Task: estimate the r2SCAN result for LaCu6Si2 (space group P4/mmm).
Answer: convex hull distance ΔE_hull 47 meV/atom, atomization energy per atom 4.37 eV/atom, N(E_F) 0.37 per eV per atom, band-structure Sommerfeld coefficient γ_band 7.74 mJ/(mol K²) and density 7.28 g/cm3

Task: estimate the r2SCAN result for Ca2ZnSi3 (space group Imm2).
Answer: convex hull distance ΔE_hull 39 meV/atom, atomization energy per atom 3.73 eV/atom, N(E_F) 0.34 per eV per atom, band-structure Sommerfeld coefficient γ_band 4.80 mJ/(mol K²) and density 3.11 g/cm3

Q: What does r2SCAN+rVV10 give for MnNbTe5 (space group P21/m)?
A: The convex hull distance ΔE_hull is 12 meV/atom, the atomization energy per atom is 3.68 eV/atom, the N(E_F) is 0.31 per eV per atom, the band-structure Sommerfeld coefficient γ_band is 5.18 mJ/(mol K²), the density is 6.69 g/cm3 and the formation energy per atom including spin-orbit coupling is -0.422 eV/atom.

Task: estimate the r2SCAN result for Y3Ag4Ga4 (space group Immm).
Answer: convex hull distance ΔE_hull 44 meV/atom, atomization energy per atom 3.68 eV/atom, N(E_F) 0.44 per eV per atom, band-structure Sommerfeld coefficient γ_band 11.3 mJ/(mol K²) and density 7.27 g/cm3

Q: What does r2SCAN give for ZrNb2Ga2 (space group P4/mbm)?
A: The convex hull distance ΔE_hull is 51 meV/atom, the atomization energy per atom is 5.32 eV/atom, the N(E_F) is 0.61 per eV per atom, the band-structure Sommerfeld coefficient γ_band is 7.25 mJ/(mol K²) and the density is 7.84 g/cm3.

Q: What does r2SCAN give for LaAg2Au2 (space group I4/mmm)?
A: The convex hull distance ΔE_hull is 47 meV/atom, the atomization energy per atom is 3.79 eV/atom, the N(E_F) is 0.39 per eV per atom, the band-structure Sommerfeld coefficient γ_band is 4.60 mJ/(mol K²), the density is 11.23 g/cm3 and the formation energy per atom including spin-orbit coupling is -0.493 eV/atom.

Task: estimate the r2SCAN result for Ca2Cu4ZnGe3 (space group P-4m2).
Answer: convex hull distance ΔE_hull 34 meV/atom, atomization energy per atom 3.65 eV/atom, N(E_F) 0.39 per eV per atom, band-structure Sommerfeld coefficient γ_band 9.2 mJ/(mol K²) and density 6.00 g/cm3

Task: estimate the r2SCAN result for TiV3O9 (space group C2/c).
Answer: convex hull distance ΔE_hull 40 meV/atom, atomization energy per atom 6.09 eV/atom, N(E_F) 0.17 per eV per atom, band-structure Sommerfeld coefficient γ_band 5.1 mJ/(mol K²) and density 2.86 g/cm3

Q: What does r2SCAN give for Mg3AgZn8 (space group P3m1)?
A: The convex hull distance ΔE_hull is 0.0 meV/atom, the atomization energy per atom is 1.78 eV/atom, the N(E_F) is 0.25 per eV per atom, the band-structure Sommerfeld coefficient γ_band is 7.0 mJ/(mol K²) and the density is 6.20 g/cm3.

Task: estimate the r2SCAN+rVV10 result for AlTa2Te4 (space group P2_1/c).
Answer: convex hull distance ΔE_hull 0.0 meV/atom, atomization energy per atom 4.82 eV/atom, N(E_F) 0.41 per eV per atom, band-structure Sommerfeld coefficient γ_band 6.86 mJ/(mol K²), density 8.07 g/cm3 and formation energy per atom including spin-orbit coupling -0.463 eV/atom

Q: What does r2SCAN give for La2PdCu3Zn4 (space group P-4m2)?
A: The convex hull distance ΔE_hull is 67 meV/atom, the atomization energy per atom is 3.29 eV/atom, the N(E_F) is 0.63 per eV per atom, the band-structure Sommerfeld coefficient γ_band is 14.9 mJ/(mol K²) and the density is 7.53 g/cm3.

Q: What does r2SCAN give for TaNb4V (space group P-3m1)?
A: The convex hull distance ΔE_hull is 53 meV/atom, the atomization energy per atom is 6.38 eV/atom, the N(E_F) is 1.02 per eV per atom, the band-structure Sommerfeld coefficient γ_band is 14.46 mJ/(mol K²), the density is 9.55 g/cm3 and the formation energy per atom including spin-orbit coupling is 0.016 eV/atom.

Q: What does r2SCAN give for Hf2AsN (space group P6_3/mmc)?
A: The convex hull distance ΔE_hull is 118 meV/atom, the atomization energy per atom is 6.51 eV/atom, the N(E_F) is 0.14 per eV per atom, the band-structure Sommerfeld coefficient γ_band is 1.36 mJ/(mol K²), the density is 12.15 g/cm3 and the formation energy per atom including spin-orbit coupling is -1.414 eV/atom.

Q: What does r2SCAN give for YVSb3 (space group Pbcm)?
A: The convex hull distance ΔE_hull is 36 meV/atom, the atomization energy per atom is 3.92 eV/atom, the N(E_F) is 0.35 per eV per atom, the band-structure Sommerfeld coefficient γ_band is 4.10 mJ/(mol K²), the density is 6.90 g/cm3 and the formation energy per atom including spin-orbit coupling is -0.638 eV/atom.

Q: What does r2SCAN give for Ti2NbAl3 (space group Cmmm)?
A: The convex hull distance ΔE_hull is 2 meV/atom, the atomization energy per atom is 4.86 eV/atom, the N(E_F) is 0.60 per eV per atom, the band-structure Sommerfeld coefficient γ_band is 8.52 mJ/(mol K²) and the density is 4.60 g/cm3.

Task: estimate the r2SCAN result for Sc3Al (space group Immm).
Answer: convex hull distance ΔE_hull 48 meV/atom, atomization energy per atom 4.17 eV/atom, N(E_F) 0.85 per eV per atom, band-structure Sommerfeld coefficient γ_band 8.00 mJ/(mol K²) and density 3.05 g/cm3

Q: What does r2SCAN give for Ti6RuBi2 (space group P-62m)?
A: The convex hull distance ΔE_hull is 116 meV/atom, the atomization energy per atom is 4.57 eV/atom, the N(E_F) is 0.71 per eV per atom, the band-structure Sommerfeld coefficient γ_band is 14.94 mJ/(mol K²), the density is 7.92 g/cm3 and the formation energy per atom including spin-orbit coupling is -0.219 eV/atom.

Task: estimate the r2SCAN result for HfTi5Sn3 (space group P63/mcm).
Answer: convex hull distance ΔE_hull 30 meV/atom, atomization energy per atom 4.77 eV/atom, N(E_F) 0.10 per eV per atom, band-structure Sommerfeld coefficient γ_band 2.16 mJ/(mol K²), density 7.61 g/cm3 and formation energy per atom including spin-orbit coupling -0.376 eV/atom

Q: What does r2SCAN give for BaMg2Pt (space group Cmcm)?
A: The convex hull distance ΔE_hull is 0.0 meV/atom, the atomization energy per atom is 3.40 eV/atom, the N(E_F) is 0.55 per eV per atom, the band-structure Sommerfeld coefficient γ_band is 5.12 mJ/(mol K²), the density is 5.89 g/cm3 and the formation energy per atom including spin-orbit coupling is -0.598 eV/atom.

Task: estimate the r2SCAN result for Pt3Ag2 (space group Cm).
Answer: convex hull distance ΔE_hull 46 meV/atom, atomization energy per atom 4.58 eV/atom, N(E_F) 0.85 per eV per atom, band-structure Sommerfeld coefficient γ_band 10.00 mJ/(mol K²), density 16.74 g/cm3 and formation energy per atom including spin-orbit coupling -0.009 eV/atom

Task: estimate the r2SCAN result for CaLa2Ni3Pt6 (space group R-3m).
Answer: convex hull distance ΔE_hull 76 meV/atom, atomization energy per atom 5.62 eV/atom, N(E_F) 0.50 per eV per atom, band-structure Sommerfeld coefficient γ_band 14.2 mJ/(mol K²), density 12.93 g/cm3 and formation energy per atom including spin-orbit coupling -0.769 eV/atom

Task: estimate the r2SCAN result for SrZnGe2 (space group Cmcm).
Answer: convex hull distance ΔE_hull 20 meV/atom, atomization energy per atom 3.21 eV/atom, N(E_F) 0.26 per eV per atom, band-structure Sommerfeld coefficient γ_band 2.44 mJ/(mol K²) and density 5.61 g/cm3

Q: What does r2SCAN give for La5Mg2In (space group I4/mmm)?
A: The convex hull distance ΔE_hull is 81 meV/atom, the atomization energy per atom is 3.36 eV/atom, the N(E_F) is 1.20 per eV per atom, the band-structure Sommerfeld coefficient γ_band is 22.56 mJ/(mol K²) and the density is 5.47 g/cm3.

Task: estimate the r2SCAN result for CrAs2 (chromium diarsenide) (space group C2/m).
Answer: convex hull distance ΔE_hull 184 meV/atom, atomization energy per atom 3.17 eV/atom, N(E_F) 0.34 per eV per atom, band-structure Sommerfeld coefficient γ_band 2.40 mJ/(mol K²) and density 6.75 g/cm3

Task: estimate the r2SCAN result for MnGa5 (space group I4/mcm).
Answer: convex hull distance ΔE_hull 89 meV/atom, atomization energy per atom 2.93 eV/atom, N(E_F) 0.45 per eV per atom, band-structure Sommerfeld coefficient γ_band 6.42 mJ/(mol K²) and density 6.62 g/cm3

Task: estimate the r2SCAN result for MnIrS3 (space group R-3).
Answer: convex hull distance ΔE_hull 106 meV/atom, atomization energy per atom 4.50 eV/atom, N(E_F) 0.30 per eV per atom, band-structure Sommerfeld coefficient γ_band 3.55 mJ/(mol K²), density 6.55 g/cm3 and formation energy per atom including spin-orbit coupling -0.657 eV/atom

Task: estimate the r2SCAN result for ZrPd8Bi2 (space group P-1).
Answer: convex hull distance ΔE_hull 77 meV/atom, atomization energy per atom 4.31 eV/atom, N(E_F) 0.45 per eV per atom, band-structure Sommerfeld coefficient γ_band 11.7 mJ/(mol K²), density 11.98 g/cm3 and formation energy per atom including spin-orbit coupling -0.353 eV/atom

Task: estimate the r2SCAN+rVV10 result for Ti13Te24 (space group P-1).
Answer: convex hull distance ΔE_hull 5 meV/atom, atomization energy per atom 4.19 eV/atom, N(E_F) 0.51 per eV per atom, band-structure Sommerfeld coefficient γ_band 44.8 mJ/(mol K²), density 6.20 g/cm3 and formation energy per atom including spin-orbit coupling -0.834 eV/atom

Task: estimate the r2SCAN result for MoCrAs4 (space group Cm).
Answer: convex hull distance ΔE_hull 74 meV/atom, atomization energy per atom 3.63 eV/atom, N(E_F) 0.19 per eV per atom, band-structure Sommerfeld coefficient γ_band 2.64 mJ/(mol K²) and density 7.39 g/cm3

Q: What does r2SCAN give for MgAu5As (space group P4/mmm)?
A: The convex hull distance ΔE_hull is 115 meV/atom, the atomization energy per atom is 3.23 eV/atom, the N(E_F) is 0.32 per eV per atom, the band-structure Sommerfeld coefficient γ_band is 5.25 mJ/(mol K²), the density is 13.84 g/cm3 and the formation energy per atom including spin-orbit coupling is -0.136 eV/atom.

Task: estimate the r2SCAN result for ZrAgB (space group P-3m1).
Answer: convex hull distance ΔE_hull 79 meV/atom, atomization energy per atom 5.41 eV/atom, N(E_F) 0.38 per eV per atom, band-structure Sommerfeld coefficient γ_band 2.73 mJ/(mol K²) and density 7.68 g/cm3

Q: What does r2SCAN give for ZrTa4 (space group I4/m)?
A: The convex hull distance ΔE_hull is 96 meV/atom, the atomization energy per atom is 7.41 eV/atom, the N(E_F) is 1.32 per eV per atom, the band-structure Sommerfeld coefficient γ_band is 15.50 mJ/(mol K²), the density is 14.26 g/cm3 and the formation energy per atom including spin-orbit coupling is 0.088 eV/atom.